Simulation summary

According to r2SCAN, La3MnP3Se in R3m has a theoretical density of 4.91 g/cc and a cohesive energy of 5.06 eV per atom.
At the r²SCAN+rVV10 level, K₂PtS₂ in Immm shows a theoretical density of 4.74 g/cc, a decomposition energy (negative if stable) of -120 meV per atom and a cohesive energy of 3.94 eV per atom.